DFT results

BEEF-vdW run on Cu1 Ga1 Sn1 in No. 69 finished: unit cell volume (24 atoms) = 466.3 Å³
r2SCAN+rVV10 run on Cs2 Sb3 Te6 in No. 12 finished: unit cell volume = 887.3 Å³, number of atoms in the cell = 22
PBE+U run on K3Fe2CoF9 in P4/mmm finished: unit cell volume = 217.1 Å³, number of formula units Z = 1, volume per atom = 14.47 Å³
r2SCAN+rVV10 run on Ag1 Au1 Ba1 Te2 in No. 62 finished: conventional cell volume = 585.4 Å³, number of formula units Z = 4, volume per atom = 29.27 Å³
DFT (r2SCAN) run on Tl3Al2F9·2H2O in No. 5 finished: unit cell volume = 545.6 Å³, number of atoms in the cell = 40
DFT-PBEsol run on ThCr2Si2-type ScCo2Si2 finished: volume of the unit cell (Z = 2) = 132.6 Å³
DFT (LDA) run on Br3 I3 K2 S1 in No. 160 finished: volume of the unit cell (hexagonal axes, 27 atoms) = 864.5 Å³
r2SCAN+D4 run on C4H12Al2B12Cl12 in No. 14 finished: unit cell volume (Z = 2) = 1295 Å³
MACE-MPA-0 (machine-learned potential) run on Au4AgGa in Cmmm finished: conventional cell volume = 215.7 Å³, number of atoms in the cell = 12
DFT (r2SCAN) run on Br1 Rb1 in No. 160 finished: unit cell volume (hexagonal axes, Z = 6) = 498.4 Å³
PET-OMAD-S (machine-learned potential) run on Al1 B1 N1 P1 in No. 26 finished: unit cell volume (Z = 2) = 91.94 Å³, volume per atom = 11.49 Å³
DFT-PBEsol run on Ba2 O7 Os2 in No. 227 finished: unit cell volume (88 atoms) = 1212 Å³
DFT (r2SCAN) run on Ac2 Lu2 S1 Te5 in No. 8 finished: volume of the unit cell (20 atoms) = 660.0 Å³, volume per atom = 33.00 Å³
hybrid DFT (HSE06) run on Si2 Ta2 Ti1 Zr1 in No. 99 finished: cell volume = 103.6 Å³, number of formula units Z = 1
DFT-PBEsol run on Cl1 K1 finished: cell volume = 245.5 Å³, number of formula units Z = 4
DFT (r2SCAN) run on CaCu9Ga2 in I41/amd finished: cell volume V = 660.0 Å³, number of atoms in the cell = 48
r2SCAN+rVV10 run on Hg1 Mg1 S4 Zn2 in No. 121 finished: unit cell volume = 344.0 Å³, number of atoms in the cell = 16
DFT (r2SCAN) run on Nb11Mo in Cmmm finished: unit cell volume (24 atoms) = 426.8 Å³
DFT (r2SCAN) run on Al1 Si2 Zr2 in No. 127 finished: unit cell volume = 171.9 Å³, number of atoms in the cell = 10
r2SCAN+rVV10 run on Li3 O4 Ta1 in No. 13 finished: volume of the conventional unit cell (16 atoms) = 147.2 Å³, volume per atom = 9.200 Å³
r2SCAN+rVV10 run on Cs1 Ge1 S1 Se2 Tl1 in No. 2 finished: unit cell volume = 385.4 Å³, number of formula units Z = 2, volume per atom = 32.12 Å³
DFT (r2SCAN) run on Li1 Na2 O4 Ta1 in No. 8 finished: unit-cell volume = 182.2 Å³, number of formula units Z = 2
PET-OMAD-S (machine-learned potential) run on Li1 Pt1 Sc2 in No. 225 finished: unit cell volume (16 atoms) = 276.3 Å³
PET-MAD-S 1.6 (machine-learned potential) run on Mg5 S1 Se1 Te3 in No. 160 finished: volume of the conventional unit cell (hexagonal axes) = 892.8 Å³, number of formula units Z = 3
DFT (r2SCAN) run on Cd4 Mg1 S4 Se1 in No. 160 finished: volume of the conventional unit cell (hexagonal axes, 30 atoms) = 765.0 Å³
DFT-PBEsol run on At2 Cs2 O1 Rb2 in No. 139 finished: cell volume V (14 atoms) = 608.5 Å³
DFT-PBEsol run on Bi4 Ge1 Hg2 Si1 in No. 82 finished: volume of the unit cell = 542.2 Å³, number of atoms in the cell = 16
DFT-PBEsol run on WP2 in P-6m2 finished: cell volume V = 48.49 Å³, number of atoms in the cell = 3
DFT-PBEsol run on Sc3RuCu2 in P4/mmm finished: unit cell volume (6 atoms) = 98.13 Å³
DFT (r2SCAN) run on Al3 Ga2 In1 N6 in No. 156 finished: cell volume V (Z = 1) = 138.5 Å³
DFT (r2SCAN) run on RbAuCl4 in C2/c finished: unit-cell volume = 710.4 Å³, number of atoms in the cell = 24
DFT (r2SCAN) run on Lu1 O6 Rb1 Zr2 in No. 148 finished: unit cell volume (hexagonal axes, 30 atoms) = 569.1 Å³, volume per atom = 18.97 Å³